Formula & Space group & Method & Result \\
\hline
Sc2RuZnC & P4/mmm & DFT (r2SCAN) & hull distance 29 meV/atom; cohesion energy 5.22 eV/atom; N(E$_{F}$) 0.24 per eV per atom; unrenormalized Sommerfeld coefficient γ$_{0}$ 2.90 mJ/(mol K²); density 5.61 g cm⁻³ \\
sodium thallium antimonide Na$_{6}$TlSb$_{4}$ & C2/c, No. 15 & r²SCAN+rVV10 & hull distance 61 meV/atom; cohesion energy 2.24 eV/atom; N(E$_{F}$) 0.06 per eV per atom; unrenormalized Sommerfeld coefficient γ$_{0}$ 1.6 mJ/(mol K²); density 4.37 g cm⁻³; energy of formation including the spin-orbit interaction -0.394 eV/atom \\
Hf$_{4}$GaGeC$_{2}$ & P-6m2, No. 187 & DFT (r2SCAN) & hull distance 33 meV/atom; cohesion energy 6.79 eV/atom; N(E$_{F}$) 0.31 per eV per atom; unrenormalized Sommerfeld coefficient γ$_{0}$ 5.76 mJ/(mol K²); density 11.41 g cm⁻³; energy of formation including the spin-orbit interaction -0.869 eV/atom \\
intermetallic TaVW$_{2}$ & F-43m, No. 216 & DFT (r2SCAN) & hull distance 62 meV/atom; cohesion energy 7.21 eV/atom; N(E$_{F}$) 0.86 per eV per atom; unrenormalized Sommerfeld coefficient γ$_{0}$ 8.12 mJ/(mol K²); density 15.86 g cm⁻³; energy of formation including the spin-orbit interaction -0.062 eV/atom \\
Au5Al4 & Immm & DFT (r2SCAN) & hull distance 88 meV/atom; cohesion energy 3.79 eV/atom; N(E$_{F}$) 0.22 per eV per atom; unrenormalized Sommerfeld coefficient γ$_{0}$ 4.59 mJ/(mol K²); density 12.22 g cm⁻³; energy of formation including the spin-orbit interaction -0.318 eV/atom \\
scandium sulfide Sc$_{4}$S & R-3m, No. 166 & DFT (r2SCAN) & hull distance 63 meV/atom; cohesion energy 4.60 eV/atom; N(E$_{F}$) 0.71 per eV per atom; unrenormalized Sommerfeld coefficient γ$_{0}$ 8.35 mJ/(mol K²); density 3.08 g cm⁻³ \\
La3ScO & Pm-3m & r²SCAN+rVV10 & hull distance 55 meV/atom; cohesion energy 5.20 eV/atom; N(E$_{F}$) 0.81 per eV per atom; unrenormalized Sommerfeld coefficient γ$_{0}$ 9.55 mJ/(mol K²); density 5.97 g cm⁻³ \\
Y$_{2}$MoCrSi$_{2}$C & Cm, No. 8 & DFT (r2SCAN) & hull distance 23 meV/atom; cohesion energy 5.51 eV/atom; N(E$_{F}$) 0.32 per eV per atom; unrenormalized Sommerfeld coefficient γ$_{0}$ 5.25 mJ/(mol K²); density 5.54 g cm⁻³ \\
PdPtCuAg & R3m & DFT (r2SCAN) & hull distance 39 meV/atom; cohesion energy 4.23 eV/atom; N(E$_{F}$) 0.42 per eV per atom; unrenormalized Sommerfeld coefficient γ$_{0}$ 3.96 mJ/(mol K²); density 13.3 g cm⁻³; energy of formation including the spin-orbit interaction -0.086 eV/atom \\
intermetallic Sc$_{2}$ZrAl$_{6}$ & P6/mmm, No. 191 & DFT (r2SCAN) & hull distance 51 meV/atom; cohesion energy 4.43 eV/atom; N(E$_{F}$) 0.30 per eV per atom; unrenormalized Sommerfeld coefficient γ$_{0}$ 6.48 mJ/(mol K²); density 3.50 g cm⁻³ \\
intermetallic Ni$_{4}$RhZn$_{5}$ & P4/mmm, No. 123 & DFT (r2SCAN) & hull distance 9 meV/atom; cohesion energy 3.43 eV/atom; N(E$_{F}$) 0.38 per eV per atom; unrenormalized Sommerfeld coefficient γ$_{0}$ 8.9 mJ/(mol K²); density 9.26 g cm⁻³ \\
intermetallic ZrMnRh$_{2}$ & P4/mmm, No. 123 & DFT (r2SCAN) & hull distance 0.0 meV/atom; cohesion energy 5.72 eV/atom; N(E$_{F}$) 0.27 per eV per atom; unrenormalized Sommerfeld coefficient γ$_{0}$ 2.56 mJ/(mol K²); density 9.26 g cm⁻³ \\
barium hafnium ruthenium oxide Ba$_{3}$HfRu$_{2}$O$_{9}$ & P6$_{3}$/mmc, No. 194 & DFT (r2SCAN) & hull distance 8 meV/atom; cohesion energy 5.96 eV/atom; N(E$_{F}$) 0.14 per eV per atom; unrenormalized Sommerfeld coefficient γ$_{0}$ 5.0 mJ/(mol K²); density 7.50 g cm⁻³; energy of formation including the spin-orbit interaction -2.580 eV/atom \\
La$_{3}$Sb$_{2}$Te & Immm, No. 71 & r²SCAN+rVV10 & hull distance 0.0 meV/atom; cohesion energy 5.14 eV/atom; N(E$_{F}$) 0.35 per eV per atom; unrenormalized Sommerfeld coefficient γ$_{0}$ 4.86 mJ/(mol K²); density 6.33 g cm⁻³; energy of formation including the spin-orbit interaction -1.673 eV/atom \\
intermetallic CaYAg$_{4}$ & Cmmm, No. 65 & DFT (r2SCAN) & hull distance 41 meV/atom; cohesion energy 3.20 eV/atom; N(E$_{F}$) 0.49 per eV per atom; unrenormalized Sommerfeld coefficient γ$_{0}$ 6.90 mJ/(mol K²); density 7.24 g cm⁻³ \\
lanthanum silver tin selenide LaAg$_{2}$SnSe$_{4}$ & P2/m, No. 10 & r²SCAN+rVV10 & hull distance 87 meV/atom; cohesion energy 3.97 eV/atom; N(E$_{F}$) 0.18 per eV per atom; unrenormalized Sommerfeld coefficient γ$_{0}$ 3.44 mJ/(mol K²); density 6.73 g cm⁻³; energy of formation including the spin-orbit interaction -0.864 eV/atom \\